DFT results

θ-aluminum(III) oxide, hole transport by HSE06 + spin-orbit coupling => 600 K Seebeck coefficient when doped to 1e+18 carriers per cubic centimeter 743 μV/K, 600 K Seebeck coefficient when doped to 1e+19 carriers per cubic centimeter 545 μV/K, 600 K Seebeck coefficient when doped to 1e+20 carriers per cubic centimeter 348 μV/K, 600 K Seebeck coefficient when doped to 1e+21 carriers per cubic centimeter 159 μV/K
Ca4N2S (Cmcm), electrons by HSE06 + spin-orbit coupling => 600 K Seebeck coefficient when doped to 1e+18 carriers per cubic centimeter -472 μV/K, 600 K Seebeck coefficient when doped to 1e+19 carriers per cubic centimeter -278 μV/K, 600 K Seebeck coefficient when doped to 1e+20 carriers per cubic centimeter -116 μV/K, 600 K Seebeck coefficient when doped to 1e+21 carriers per cubic centimeter -56 μV/K
TiFe4Si3 (P4/mmm), hole transport by HSE06 + spin-orbit coupling => 600 K Seebeck coefficient when doped to 1e+18 carriers per cubic centimeter 605 μV/K, 600 K Seebeck coefficient when doped to 1e+19 carriers per cubic centimeter 408 μV/K, 600 K Seebeck coefficient when doped to 1e+20 carriers per cubic centimeter 221 μV/K, 600 K Seebeck coefficient when doped to 1e+21 carriers per cubic centimeter 75 μV/K
AsSeS (C2/m), hole transport by r2SCAN + spin-orbit coupling (remark: The undoped crystal's own electrons and holes change the coefficient by 10 μV/K or more up to 10¹⁹ per cm³ at 600 K and up to 10²⁰ at 900 K, and the second set's often at heavier doping and lower temperature too. Those values, of which some even have their sign reversed, hang on the gap, and on giving electrons and holes the same relaxation time. r2SCAN usually makes a gap too narrow. HSE06 gives these bands a gap of 0.69 eV) => 600 K Seebeck coefficient when doped to 1e+18 carriers per cubic centimeter 41 μV/K, 600 K Seebeck coefficient when doped to 1e+19 carriers per cubic centimeter 370 μV/K, 600 K Seebeck coefficient when doped to 1e+20 carriers per cubic centimeter 324 μV/K, 600 K Seebeck coefficient when doped to 1e+21 carriers per cubic centimeter 145 μV/K
GeSb4S7 (P2_1/m), negative charge carriers (e⁻) by HSE06 + spin-orbit coupling => 600 K Seebeck coefficient when doped to 1e+18 carriers per cubic centimeter -534 μV/K, 600 K Seebeck coefficient when doped to 1e+19 carriers per cubic centimeter -337 μV/K, 600 K Seebeck coefficient when doped to 1e+20 carriers per cubic centimeter -150 μV/K, 600 K Seebeck coefficient when doped to 1e+21 carriers per cubic centimeter -47 μV/K
Cd2ZnSe2S (Cmc2_1), negative charge carriers (e⁻) by r2SCAN + spin-orbit coupling => 600 K Seebeck coefficient when doped to 1e+18 carriers per cubic centimeter -328 μV/K, 600 K Seebeck coefficient when doped to 1e+19 carriers per cubic centimeter -149 μV/K, 600 K Seebeck coefficient when doped to 1e+20 carriers per cubic centimeter -46 μV/K
barium zinc oxysulfide (Cmcm), negative charge carriers (e⁻) by r2SCAN + spin-orbit coupling => 600 K Seebeck coefficient when doped to 1e+18 carriers per cubic centimeter -501 μV/K, 600 K Seebeck coefficient when doped to 1e+19 carriers per cubic centimeter -305 μV/K, 600 K Seebeck coefficient when doped to 1e+20 carriers per cubic centimeter -133 μV/K
HfGeTe (P4/nmm), negative charge carriers (e⁻) by r2SCAN + spin-orbit coupling (remark: The undoped crystal's own electrons and holes change the coefficient by 10 μV/K or more up to 10²¹ per cm³ at 300 K, up to 10²¹ at 600 K and up to 10²¹ at 900 K, and the second set's often at heavier doping and lower temperature too. Those values, of which some even have their sign reversed, hang on the overlap, and on giving electrons and holes the same relaxation time. r2SCAN can close a real gap. HSE06 gives these bands no gap) => 600 K Seebeck coefficient when doped to 1e+18 carriers per cubic centimeter -5 μV/K, 600 K Seebeck coefficient when doped to 1e+19 carriers per cubic centimeter -5 μV/K, 600 K Seebeck coefficient when doped to 1e+21 carriers per cubic centimeter 1 μV/K
iridium(III) fluoride (R-3c), negative charge carriers (e⁻) by r2SCAN + spin-orbit coupling (remark: The undoped crystal's own electrons and holes change the coefficient by 10 μV/K or more up to 10¹⁸ per cm³ at 900 K, and the second set's often at heavier doping and lower temperature too. Those values hang on the gap, and on giving electrons and holes the same relaxation time. r2SCAN usually makes a gap too narrow. HSE06 gives these bands a gap of 3.11 eV) => 600 K Seebeck coefficient when doped to 1e+18 carriers per cubic centimeter -864 μV/K, 600 K Seebeck coefficient when doped to 1e+19 carriers per cubic centimeter -666 μV/K, 600 K Seebeck coefficient when doped to 1e+20 carriers per cubic centimeter -467 μV/K, 600 K Seebeck coefficient when doped to 1e+21 carriers per cubic centimeter -269 μV/K
Sc2P3N7 (P-42_1m), hole transport by r2SCAN + spin-orbit coupling => 600 K Seebeck coefficient when doped to 1e+18 carriers per cubic centimeter 739 μV/K, 600 K Seebeck coefficient when doped to 1e+19 carriers per cubic centimeter 541 μV/K, 600 K Seebeck coefficient when doped to 1e+20 carriers per cubic centimeter 344 μV/K, 600 K Seebeck coefficient when doped to 1e+21 carriers per cubic centimeter 163 μV/K
Cu2B2Se3S (C2), hole transport by HSE06 + spin-orbit coupling => 600 K Seebeck coefficient when doped to 1e+18 carriers per cubic centimeter 532 μV/K, 600 K Seebeck coefficient when doped to 1e+19 carriers per cubic centimeter 338 μV/K, 600 K Seebeck coefficient when doped to 1e+20 carriers per cubic centimeter 169 μV/K, 600 K Seebeck coefficient when doped to 1e+21 carriers per cubic centimeter 94 μV/K
CsNbN2 (Fd-3m), hole transport by HSE06 + spin-orbit coupling => 600 K Seebeck coefficient when doped to 1e+18 carriers per cubic centimeter 702 μV/K, 600 K Seebeck coefficient when doped to 1e+19 carriers per cubic centimeter 503 μV/K, 600 K Seebeck coefficient when doped to 1e+20 carriers per cubic centimeter 305 μV/K, 600 K Seebeck coefficient when doped to 1e+21 carriers per cubic centimeter 110 μV/K
RbLiZn2O3 (P4_2/mnm), hole transport by r2SCAN + spin-orbit coupling => 600 K Seebeck coefficient when doped to 1e+18 carriers per cubic centimeter 785 μV/K, 600 K Seebeck coefficient when doped to 1e+19 carriers per cubic centimeter 587 μV/K, 600 K Seebeck coefficient when doped to 1e+20 carriers per cubic centimeter 389 μV/K, 600 K Seebeck coefficient when doped to 1e+21 carriers per cubic centimeter 197 μV/K
SrYAgSeS2 (Cmcm), negative charge carriers (e⁻) by HSE06 + spin-orbit coupling => 600 K Seebeck coefficient when doped to 1e+18 carriers per cubic centimeter -571 μV/K, 600 K Seebeck coefficient when doped to 1e+19 carriers per cubic centimeter -374 μV/K, 600 K Seebeck coefficient when doped to 1e+20 carriers per cubic centimeter -188 μV/K, 600 K Seebeck coefficient when doped to 1e+21 carriers per cubic centimeter -60 μV/K
AgH3C5O3S (P-1), holes by r2SCAN + spin-orbit coupling => 600 K Seebeck coefficient when doped to 1e+18 carriers per cubic centimeter 734 μV/K, 600 K Seebeck coefficient when doped to 1e+19 carriers per cubic centimeter 536 μV/K, 600 K Seebeck coefficient when doped to 1e+20 carriers per cubic centimeter 338 μV/K, 600 K Seebeck coefficient when doped to 1e+21 carriers per cubic centimeter 143 μV/K
Ga2SiSe (I-42d), hole transport by HSE06 + spin-orbit coupling => 600 K Seebeck coefficient when doped to 1e+18 carriers per cubic centimeter 642 μV/K, 600 K Seebeck coefficient when doped to 1e+19 carriers per cubic centimeter 445 μV/K, 600 K Seebeck coefficient when doped to 1e+20 carriers per cubic centimeter 257 μV/K, 600 K Seebeck coefficient when doped to 1e+21 carriers per cubic centimeter 104 μV/K
Ba3Se2S (P-3m1), negative charge carriers (e⁻) by HSE06 + spin-orbit coupling => 600 K Seebeck coefficient when doped to 1e+18 carriers per cubic centimeter -586 μV/K, 600 K Seebeck coefficient when doped to 1e+19 carriers per cubic centimeter -389 μV/K, 600 K Seebeck coefficient when doped to 1e+20 carriers per cubic centimeter -199 μV/K, 600 K Seebeck coefficient when doped to 1e+21 carriers per cubic centimeter -62 μV/K
YCuMgSe3 (P2_1/m), hole transport by r2SCAN + spin-orbit coupling (remark: The undoped crystal's own electrons and holes change the coefficient by 10 μV/K or more up to 10¹⁸ per cm³ at 900 K, and the second set's often at heavier doping and lower temperature too. Those values hang on the gap, and on giving electrons and holes the same relaxation time. r2SCAN usually makes a gap too narrow) => 600 K Seebeck coefficient when doped to 1e+18 carriers per cubic centimeter 640 μV/K, 600 K Seebeck coefficient when doped to 1e+19 carriers per cubic centimeter 442 μV/K, 600 K Seebeck coefficient when doped to 1e+20 carriers per cubic centimeter 244 μV/K, 600 K Seebeck coefficient when doped to 1e+21 carriers per cubic centimeter 52 μV/K
AgAsF6 (R-3), holes by HSE06 + spin-orbit coupling (remark: The holes are so heavy that they may hop rather than move in bands, which the calculation assumes) => 600 K Seebeck coefficient when doped to 1e+18 carriers per cubic centimeter 897 μV/K, 600 K Seebeck coefficient when doped to 1e+19 carriers per cubic centimeter 698 μV/K, 600 K Seebeck coefficient when doped to 1e+20 carriers per cubic centimeter 500 μV/K, 600 K Seebeck coefficient when doped to 1e+21 carriers per cubic centimeter 300 μV/K
BaCa2MgSi2O8 (P-3), negative charge carriers (e⁻) by r2SCAN + spin-orbit coupling => 600 K Seebeck coefficient when doped to 1e+18 carriers per cubic centimeter -475 μV/K, 600 K Seebeck coefficient when doped to 1e+19 carriers per cubic centimeter -280 μV/K, 600 K Seebeck coefficient when doped to 1e+20 carriers per cubic centimeter -105 μV/K
alpha-quartz-type gallium(III) arsenate, negative charge carriers (e⁻) by HSE06 + spin-orbit coupling => 600 K Seebeck coefficient when doped to 1e+18 carriers per cubic centimeter -474 μV/K, 600 K Seebeck coefficient when doped to 1e+19 carriers per cubic centimeter -279 μV/K, 600 K Seebeck coefficient when doped to 1e+20 carriers per cubic centimeter -112 μV/K
CdI2-type SiS2 (P-3m1), electrons by HSE06 + spin-orbit coupling => 600 K Seebeck coefficient when doped to 1e+18 carriers per cubic centimeter -660 μV/K, 600 K Seebeck coefficient when doped to 1e+19 carriers per cubic centimeter -462 μV/K, 600 K Seebeck coefficient when doped to 1e+20 carriers per cubic centimeter -265 μV/K, 600 K Seebeck coefficient when doped to 1e+21 carriers per cubic centimeter -88 μV/K
Y3CuGeS7 (P6_3), hole transport by HSE06 + spin-orbit coupling => 600 K Seebeck coefficient when doped to 1e+18 carriers per cubic centimeter 656 μV/K, 600 K Seebeck coefficient when doped to 1e+19 carriers per cubic centimeter 458 μV/K, 600 K Seebeck coefficient when doped to 1e+20 carriers per cubic centimeter 263 μV/K, 600 K Seebeck coefficient when doped to 1e+21 carriers per cubic centimeter 90 μV/K
NdPdAs (P6_3/mmc), negative charge carriers (e⁻) by HSE06 => 600 K Seebeck coefficient when doped to 1e+18 carriers per cubic centimeter -14 μV/K, 600 K Seebeck coefficient when doped to 1e+19 carriers per cubic centimeter -14 μV/K, 600 K Seebeck coefficient when doped to 1e+20 carriers per cubic centimeter -18 μV/K, 600 K Seebeck coefficient when doped to 1e+21 carriers per cubic centimeter -42 μV/K
MgZn2O3 (Cc), hole transport by r2SCAN + spin-orbit coupling => 600 K Seebeck coefficient when doped to 1e+18 carriers per cubic centimeter 799 μV/K, 600 K Seebeck coefficient when doped to 1e+19 carriers per cubic centimeter 601 μV/K, 600 K Seebeck coefficient when doped to 1e+20 carriers per cubic centimeter 404 μV/K, 600 K Seebeck coefficient when doped to 1e+21 carriers per cubic centimeter 214 μV/K
YRh3Si2 (P6/mmm), negative charge carriers (e⁻) by HSE06 + spin-orbit coupling => 600 K Seebeck coefficient when doped to 1e+18 carriers per cubic centimeter -4 μV/K, 600 K Seebeck coefficient when doped to 1e+19 carriers per cubic centimeter -4 μV/K, 600 K Seebeck coefficient when doped to 1e+20 carriers per cubic centimeter -5 μV/K, 600 K Seebeck coefficient when doped to 1e+21 carriers per cubic centimeter -7 μV/K
Cs2Ni3S4 (P6_3/mmc), hole transport by HSE06 + spin-orbit coupling => 600 K Seebeck coefficient when doped to 1e+18 carriers per cubic centimeter 692 μV/K, 600 K Seebeck coefficient when doped to 1e+19 carriers per cubic centimeter 494 μV/K, 600 K Seebeck coefficient when doped to 1e+20 carriers per cubic centimeter 296 μV/K, 600 K Seebeck coefficient when doped to 1e+21 carriers per cubic centimeter 110 μV/K
MgBe2Se3 (Cc), negative charge carriers (e⁻) by HSE06 + spin-orbit coupling => 600 K Seebeck coefficient when doped to 1e+18 carriers per cubic centimeter -477 μV/K, 600 K Seebeck coefficient when doped to 1e+19 carriers per cubic centimeter -284 μV/K, 600 K Seebeck coefficient when doped to 1e+20 carriers per cubic centimeter -140 μV/K
Sr3Al2MoO9 (P-3m1), negative charge carriers (e⁻) by r2SCAN + spin-orbit coupling => 600 K Seebeck coefficient when doped to 1e+18 carriers per cubic centimeter -787 μV/K, 600 K Seebeck coefficient when doped to 1e+19 carriers per cubic centimeter -588 μV/K, 600 K Seebeck coefficient when doped to 1e+20 carriers per cubic centimeter -391 μV/K, 600 K Seebeck coefficient when doped to 1e+21 carriers per cubic centimeter -199 μV/K
LaBiO4 (C2/c), holes by r2SCAN + spin-orbit coupling (remark: The undoped crystal's own electrons and holes change the coefficient by 10 μV/K or more up to 10¹⁸ per cm³ at 900 K, and the second set's often at heavier doping and lower temperature too. Those values hang on the gap, and on giving electrons and holes the same relaxation time. r2SCAN usually makes a gap too narrow. HSE06 gives these bands a gap of 2.49 eV) => 600 K Seebeck coefficient when doped to 1e+18 carriers per cubic centimeter 829 μV/K, 600 K Seebeck coefficient when doped to 1e+19 carriers per cubic centimeter 631 μV/K, 600 K Seebeck coefficient when doped to 1e+20 carriers per cubic centimeter 433 μV/K, 600 K Seebeck coefficient when doped to 1e+21 carriers per cubic centimeter 242 μV/K
BaPd(IO3)4 (P1), electrons by r2SCAN + spin-orbit coupling => 600 K Seebeck coefficient when doped to 1e+18 carriers per cubic centimeter -751 μV/K, 600 K Seebeck coefficient when doped to 1e+19 carriers per cubic centimeter -553 μV/K, 600 K Seebeck coefficient when doped to 1e+20 carriers per cubic centimeter -354 μV/K, 600 K Seebeck coefficient when doped to 1e+21 carriers per cubic centimeter -149 μV/K
Ba2SnSe2S2 (P2_1/m), negative charge carriers (e⁻) by HSE06 + spin-orbit coupling => 600 K Seebeck coefficient when doped to 1e+18 carriers per cubic centimeter -515 μV/K, 600 K Seebeck coefficient when doped to 1e+19 carriers per cubic centimeter -322 μV/K, 600 K Seebeck coefficient when doped to 1e+20 carriers per cubic centimeter -166 μV/K, 600 K Seebeck coefficient when doped to 1e+21 carriers per cubic centimeter -76 μV/K